hexagonal Mn<sub>2</sub>Cr in P6<sub>3</sub>/mmc, No. 194 | DFT (r2SCAN) | intraband plasma frequency 1.16 eV | v<sub>F</sub>,rms 1.17 ×10⁵ m/s | resistivity–mean free path product (ρλ) 49.2 ×10⁻¹⁶ Ω m² | lowest Drude plasma frequency 1.03 eV | largest intraband plasma frequency 1.22 eV | resistivity scaling figure of merit ρλ for the best axis 46.7 ×10⁻¹⁶ Ω m²
Zn<sub>0.7</sub>Be<sub>0.3</sub>O<sub>0.61</sub>N<sub>0.26</sub>/Ge interface | dielectric-dependent PBE0 (remark: a learned potential made the glass; this method failed its lab check) | theoretical E<sub>g</sub>,ins 2.853 eV
triclinic RhRbH<sub>4</sub> in P-1, No. 2 | DFT (r2SCAN) | d<sub>NN</sub>(Rh–H) 1.57 Å | d<sub>NN</sub>(Rb–H) 2.76 Å
cubic TaFeRa<sub>2</sub>O<sub>6</sub> in Fm-3m, No. 225 | hybrid DFT (HSE06) | theoretical energy band gap 3.21 eV
berlinite-type BPO<sub>4</sub>, neutral B vacancy defect (VB), B-rich conditions | DFT (r2SCAN) | unrelaxed formation energy E<sub>f</sub> 12.58 eV | change in net magnetisation 3 μB
tetragonal CuBaTeF in P4/nmm, No. 129 | hybrid DFT (HSE06) | theoretical energy band gap 1.90 eV; vs lab value: band gap 2.3 eV (P4/nmm, 298 K, bulk)
LaAg2Zn2 in I4/mmm | DFT-PBEsol | ΔE<sub>f</sub> -0.23 eV per atom
Ti2BP in P63/mmc | DFT (r2SCAN) | cell volume per atom 13.5 Å3/atom
trigonal Ag<sub>2</sub>SrSeTe in P3m1, No. 156 | PET-OMAD-S (machine-learned potential) | ΔE<sub>f</sub> -0.77 eV per atom
La2Ni5B4 in C2/m, (110) surface, ending in B over Ni | DFT (r2SCAN) | surface energy γ 1.66 J/m2
hexagonal TbPrH<sub>2</sub>Br<sub>4</sub> in P-6m2, No. 187 | hybrid DFT (HSE06) (remark: 4f levels left out) | theoretical energy band gap 4.42 eV
orthorhombic ordered Hg<sub>0.5</sub>Cd<sub>0.5</sub>S in Pna2<sub>1</sub>, No. 33, holes | HSE06 + SOC | thermopower at 300 K for a doping level of 1e+18 cm⁻³ 554 μV/K | thermopower at 300 K for a doping level of 1e+19 cm⁻³ 358 μV/K | thermopower at 300 K for a doping level of 1e+20 cm⁻³ 177 μV/K | thermopower at 300 K for a doping level of 1e+21 cm⁻³ 58 μV/K
orthorhombic LiCs<sub>2</sub>PO<sub>4</sub> in Cmc2<sub>1</sub>, No. 36 | DFT (r2SCAN) (remark: signs depend on the cell's orientation) | piezo coefficient d15 0.6 pC/N | piezo coefficient d24 7.4 pC/N | piezo coefficient d31 -0.5 pC/N | piezo coefficient d32 -0.6 pC/N | piezo coefficient d33 -0.4 pC/N
orthorhombic MgSrRaP<sub>2</sub> in Cmc2<sub>1</sub>, No. 36 | r2SCAN+rVV10 | conduction-band density-of-states effective mass 0.48 m0 | N<sub>c</sub> at 300 K 8.3e+18 cm^-3 | E<sub>CB2</sub> − E<sub>CB1</sub> 0.91 eV | hole effective mass m<sub>h</sub>* 0.69 m0 | hole DOS effective mass 0.82 m0 | N<sub>v</sub> at 300 K 1.9e+19 cm^-3
double perovskite NaPr2IrO6, (11-3) surface plane, O termination above 2 O | DFT (r2SCAN) | surface energy γ 1.12 J/m2
tetragonal C<sub>4</sub>H<sub>12</sub>Cl<sub>2</sub>CoN<sub>20</sub> in P4nc, No. 104, under 4 GPa | DFT-PBEsol | net spin moment 0.03 Bohr magnetons per atom
hexagonal NbGaS<sub>2</sub> in P-6m2, No. 187 | DFT (r2SCAN) | ε<sub>2</sub>^inter(0.5 eV) 25 | ε<sub>2</sub>^inter(0.75 eV) 35 | ε<sub>2</sub>^inter(1 eV) 39 | ε<sub>2</sub>^inter(1.25 eV) 15 | ε<sub>2</sub>^inter(1.5 eV) 8.0 | ε<sub>2</sub>^inter(2 eV) 5.7
tetragonal InCu<sub>2</sub>Pt<sub>9</sub> in P4/mmm, No. 123 | DFT (r2SCAN) | average imaginary part of the interband relative permittivity (800–2500 nm) 58
orthorhombic Ge<sub>2</sub>Te<sub>2</sub>Se in Cmc2<sub>1</sub>, No. 36 | hybrid DFT (HSE06) | theoretical energy band gap 0.00 eV
monoclinic MgSrTl<sub>2</sub>F<sub>6</sub> in C2/m, No. 12 | DFT (r2SCAN) | energy above the ground-state hull 45 meV per atom | cohesive energy 4.44 eV per atom | volumetric mass density 6.38 g cm⁻³ | formation enthalpy with spin-orbit coupling -3.105 eV per atom
rhombohedral Ni<sub>4</sub>SiP<sub>7</sub>(3-2-12) surface in R3, No. 146, ISPIN = 1 | DFT (r2SCAN) | surface energy γ 1.27 J/m2
monoclinic NbLaO<sub>4</sub>, holes | HSE06 + SOC | thermopower at 900 K for a doping level of 1e+18 cm⁻³ 821 μV/K | thermopower at 900 K for a doping level of 1e+19 cm⁻³ 623 μV/K | thermopower at 900 K for a doping level of 1e+20 cm⁻³ 425 μV/K | thermopower at 900 K for a doping level of 1e+21 cm⁻³ 232 μV/K
rhombohedral CdNSe<sub>3</sub> in R-3, No. 148 | rVV10 | average DOS within approximately ±0.2 eV of the Fermi level 0.200 states/eV per atom | G<sub>H</sub> 13.67 GPa | Hill-averaged Young's modulus 36.95 GPa | C11 90.76 GPa | C12 41.12 GPa | C13 26.46 GPa
orthorhombic Ta<sub>3</sub>HfC<sub>4</sub> in Cmmm, No. 65 | DFT-PBEsol | shear modulus of elasticity 228 GPa | E 552 GPa